First-principles data

HSE predicts that AgGaTe2 in I-42d (-1% uniaxial strain along [110]) has a mean lateral strain ε_lat of 0.317 %.
r2SCAN+U gives Mg2MnWO6 in R3, No. 146 (T = 600 K) a phonon thermal conductivity along the a axis of 3.1 W/(m·K), a lattice thermal conductivity along the b axis of 3.1 W/(m·K) and a lattice thermal conductivity along the c axis of 2.9 W/(m·K).